DFT results

Crystal, Space group, System, Functional, Proportion of the equilibrium crystal habit covered by {001} faces [%]
tetragonal Ba₃Cu₂O₆, I4/mmm, -, r2SCAN, 39.9
Pd5ZnI, P4/mmm, face: (0 0 1), r2SCAN, 45